Simulation summary

Task: estimate the r²SCAN with HSE06 band edges result for sulfur-site fluorine in In2HgCu2S5 (Cm) (2a position with (x, y, z) = (0.29, 0, 0.53)).
Answer: transition level ε(+/0) measured from the VBM 0.74 eV and transition level ε(+/0) measured down from the CBM 0.01 eV

Task: estimate the DFT (r2SCAN) result for the vacancy-lanthanum pair (V(O)–La(Al)) in corundum (Al2O3) (remark: a lower state of La_Al–v_O(+3) may be missing).
Answer: transition level ε(3+/2+) measured from the VBM -0.43 eV

Q: What does hybrid DFT (HSE06) give for sulfur-site phosphorus in Nb2S9 (P-1) (2i site at (0.01, 0.58, 0.79)) (remark: further charges may be stable)?
A: The transition level ε(0/-) measured from the VBM is 0.77 eV and the transition level ε(0/-) measured down from the CBM is 1.27 eV.

Q: What does r²SCAN+rVV10 with HSE06 band edges give for a scandium self-interstitial in ScOCl (Pmmn) (remark: further charges may be stable)?
A: The transition level ε(3+/2+) measured from the VBM is 3.10 eV, the transition level ε(3+/2+) measured down from the CBM is 2.90 eV, the transition level ε(2+/+) measured from the VBM is 4.28 eV, the transition level ε(2+/+) measured down from the CBM is 1.72 eV, the transition level ε(+/0) measured from the VBM is 5.11 eV and the transition level ε(+/0) measured down from the CBM is 0.89 eV.

Q: What does r²SCAN with HSE06 band edges give for Fe on Te's site in Bi2Te2O5(TeO3)2 (P21/c) (site 4e at 0.04 0.16 0.25) (remark: further charges may be stable)?
A: The transition level ε(4+/0) measured from the VBM is 0.93 eV, the transition level ε(4+/0) measured down from the CBM is 3.14 eV, the transition level ε(0/-) measured from the VBM is 1.51 eV, the transition level ε(0/-) measured down from the CBM is 2.56 eV, the transition level ε(-/2-) measured from the VBM is 2.30 eV and the transition level ε(-/2-) measured down from the CBM is 1.77 eV.

Task: estimate the hybrid DFT (HSE06) result for the oxygen vacancy in CaP2O6 (Cc) (4a position with (x, y, z) = (0.16, 0.22, 0.65)) (remark: further charges may be stable).
Answer: transition level ε(2+/0) measured from the VBM 2.96 eV and transition level ε(2+/0) measured down from the CBM 4.73 eV

Task: estimate the r²SCAN+rVV10 with HSE06 band edges result for the selenium vacancy in ordered WSe0.5S1.5 (Pm).
Answer: transition level ε(0/-) measured from the VBM 1.04 eV and transition level ε(0/-) measured down from the CBM 0.50 eV

Task: estimate the hybrid DFT (HSE06) result for the oxygen vacancy in K2NiF4-type Ca2GeO4 (Wyckoff position 4e at (0, 0, 0.16)) (remark: further charges may be stable).
Answer: transition level ε(2+/0) measured from the VBM 3.15 eV and transition level ε(2+/0) measured down from the CBM 1.93 eV

Task: estimate the r²SCAN with HSE06 band edges result for an indium self-interstitial in SnIn2O5 (Cmcm) (remark: further charges may be stable).
Answer: transition level ε(3+/2+) measured from the VBM 2.79 eV and transition level ε(3+/2+) measured down from the CBM 0.13 eV

Task: estimate the PBE0 result for the hydrogen-sulfur pair (H(i)–S(O)) in monoclinic Ga2O3 (remark: S_O–H_i(+5) may not be converged; the host may rearrange around S_O–H_i(+5)).
Answer: transition level ε(5+/3+) measured from the VBM 1.33 eV

Q: What does hybrid DFT (HSE06) give for an aluminum self-interstitial in Al2Cs3Sb3 (P21/m)?
A: The transition level ε(2+/+) measured from the VBM is 0.12 eV, the transition level ε(2+/+) measured down from the CBM is 1.14 eV, the transition level ε(+/0) measured from the VBM is 1.04 eV and the transition level ε(+/0) measured down from the CBM is 0.22 eV.

Task: estimate the hybrid DFT (HSE06) result for sulfur-site fluorine in ordered BeSe0.5S0.5 (I-42d).
Answer: transition level ε(+/0) measured from the VBM 3.07 eV, transition level ε(+/0) measured down from the CBM 0.62 eV, transition level ε(0/-) measured from the VBM 3.20 eV and transition level ε(0/-) measured down from the CBM 0.49 eV

Task: estimate the DD-RSH-CAM result for the oxygen vacancy in tetragonal TiPbO3 (Wyckoff site 1b, x = 0.5, y = 0.5, z = 0.84) (remark: further charges may be stable).
Answer: transition level ε(2+/+) measured from the VBM 2.20 eV and transition level ε(+/0) measured from the VBM 3.35 eV

Q: What does r²SCAN+rVV10 with HSE06 band edges give for selenium-site bromine in 2H-MoSe2 (remark: The perfect crystal gains by a distortion that a defect or a carrier set off in another calculation, so it is probably unstable at 0 K, and these numbers are for the undistorted form)?
A: The transition level ε(+/0) measured from the VBM is 0.96 eV, the transition level ε(+/0) measured down from the CBM is 0.51 eV, the transition level ε(0/-) measured from the VBM is 1.36 eV and the transition level ε(0/-) measured down from the CBM is 0.11 eV.

Q: What does hybrid DFT (HSE06) give for interstitial Se in CdZnSe2 (Cm)?
A: The transition level ε(2+/+) measured from the VBM is 0.05 eV, the transition level ε(2+/+) measured down from the CBM is 1.79 eV, the transition level ε(+/0) measured from the VBM is 0.33 eV and the transition level ε(+/0) measured down from the CBM is 1.51 eV.

Task: estimate the hybrid DFT (HSE06) result for aluminum-site boron in melt-quenched amorphous O60La20Al20 (arithmetic mean over sites) (remark: this method failed its lab check; a learned potential made the glass; the carrier often lies away from the defect).
Answer: transition level ε(0/-) measured from the VBM 4.96 eV and transition level ε(0/-) measured down from the CBM 0.31 eV

Task: estimate the hybrid DFT (HSE06) result for Te on Sb's site in Sr2MgSb2 (Cmc21) (site 4a at 0 0.44 0.79).
Answer: transition level ε(+/0) measured from the VBM 1.34 eV and transition level ε(+/0) measured down from the CBM 0.02 eV

Q: What does hybrid DFT (HSE06) give for antimony-site tellurium in HoLi3Sb2 (P-3m1) (remark: 4f levels left out)?
A: The transition level ε(+/0) measured from the VBM is 0.14 eV and the transition level ε(+/0) measured down from the CBM is 0.00 eV.

Task: estimate the hybrid DFT (HSE06) result for F on Te's site in GaGeTe (R-3m) (remark: further charges may be stable).
Answer: transition level ε(+/-) measured from the VBM 0.23 eV and transition level ε(+/-) measured down from the CBM 0.67 eV

Q: What does hybrid DFT (HSE06) give for a tellurium self-interstitial in Be3ZnTe4 (P-43m)?
A: The transition level ε(2+/0) measured from the VBM is 0.35 eV, the transition level ε(2+/0) measured down from the CBM is 2.36 eV, the transition level ε(0/2-) measured from the VBM is 2.32 eV and the transition level ε(0/2-) measured down from the CBM is 0.40 eV.

Task: estimate the hybrid DFT (HSE06) result for interstitial W in Tb3WO6(BO3) (P63) (remark: further charges may be stable; 4f levels left out).
Answer: transition level ε(3+/2+) measured from the VBM 3.33 eV, transition level ε(3+/2+) measured down from the CBM 1.53 eV, transition level ε(2+/+) measured from the VBM 3.97 eV, transition level ε(2+/+) measured down from the CBM 0.89 eV, transition level ε(+/0) measured from the VBM 4.40 eV and transition level ε(+/0) measured down from the CBM 0.46 eV

Q: What does hybrid DFT (HSE06) give for hydrogen at an interstitial site in pyrochlore Ti2Tm2O7 (remark: further charges may be stable; 4f levels left out)?
A: The transition level ε(+/-) measured from the VBM is 3.51 eV and the transition level ε(+/-) measured down from the CBM is 0.90 eV.

Task: estimate the r²SCAN+rVV10 with HSE06 band edges result for a sulfur self-interstitial in In2Se2S (C2/m) (remark: further charges may be stable; The perfect crystal gains by a distortion that a defect or a carrier set off in another calculation, so it is probably unstable at 0 K, and these numbers are for the undistorted form).
Answer: transition level ε(2+/0) measured from the VBM 0.38 eV and transition level ε(2+/0) measured down from the CBM 1.61 eV

Q: What does hybrid DFT (HSE06) give for Al on Si's site in Sr3Ga3SbSi2O14 (P321)?
A: The transition level ε(+/0) measured from the VBM is 0.80 eV, the transition level ε(+/0) measured down from the CBM is 4.71 eV, the transition level ε(0/-) measured from the VBM is 1.44 eV and the transition level ε(0/-) measured down from the CBM is 4.08 eV.

Task: estimate the hybrid DFT (HSE06) result for Te vacancy in AgAlTe2 (I-42d).
Answer: transition level ε(2+/0) measured from the VBM 0.53 eV, transition level ε(2+/0) measured down from the CBM 1.58 eV, transition level ε(0/-) measured from the VBM 1.08 eV, transition level ε(0/-) measured down from the CBM 1.04 eV, transition level ε(-/2-) measured from the VBM 1.55 eV and transition level ε(-/2-) measured down from the CBM 0.57 eV

Q: What does hybrid DFT (HSE06) give for sulfur on the boron site in BiBaBS4 (C2/m)?
A: The transition level ε(+/-) measured from the VBM is 1.46 eV and the transition level ε(+/-) measured down from the CBM is 1.32 eV.

Q: What does hybrid DFT (HSE06) give for the cadmium vacancy in ordered Hg0.75Cd0.25S (I-42m) (remark: further charges may be stable)?
A: The transition level ε(4+/0) measured from the VBM is 0.59 eV, the transition level ε(4+/0) measured down from the CBM is 0.23 eV, the transition level ε(0/2-) measured from the VBM is 0.79 eV and the transition level ε(0/2-) measured down from the CBM is 0.03 eV.

Task: estimate the hybrid DFT (HSE06) result for N on S's site next to Ta on Mo's site in 2H-MoS2 (P63/mmc).
Answer: transition level ε(0/-) measured from the VBM 0.27 eV, transition level ε(0/-) measured down from the CBM 1.16 eV, transition level ε(-/2-) measured from the VBM 0.82 eV and transition level ε(-/2-) measured down from the CBM 0.62 eV

Q: What does r²SCAN with HSE06 band edges give for barium-site potassium in post-aragonite BaCO3 (remark: further charges may be stable)?
A: The transition level ε(0/-) measured from the VBM is 1.26 eV and the transition level ε(0/-) measured down from the CBM is 5.21 eV.

Task: estimate the DFT (r2SCAN) result for Sn on Si's site next to interstitial C in diamond cubic Si (Fd-3m).
Answer: transition level ε(+/0) measured from the VBM 0.14 eV and transition level ε(0/-) measured from the VBM 0.76 eV

Q: What does hybrid DFT (HSE06) give for germanium on the mercury site in Hg2GeO4 (Fddd) (remark: further charges may be stable)?
A: The transition level ε(2+/+) measured from the VBM is 2.11 eV, the transition level ε(2+/+) measured down from the CBM is 0.18 eV, the transition level ε(+/0) measured from the VBM is 2.24 eV and the transition level ε(+/0) measured down from the CBM is 0.04 eV.

Q: What does r²SCAN+rVV10 with HSE06 band edges give for Mg on Y's site in Y2MgSe4 (Fd-3m) (remark: further charges may be stable)?
A: The transition level ε(0/-) measured from the VBM is 0.43 eV and the transition level ε(0/-) measured down from the CBM is 1.74 eV.